Calculated properties

| compound | symmetry | functional | remark | elastic constant C11 [GPa] | elastic constant C12 [GPa] | elastic constant C13 [GPa] | elastic constant C33 [GPa] | elastic constant C44 [GPa] |
|---|---|---|---|---|---|---|---|---|
| tetragonal Na2SCl4IBr | I4, #79 | PBEsol | doubtful: the cell is unstable against strain in DFT | 21.57 | 10.03 | 1.19 | 36.59 | -15.95 |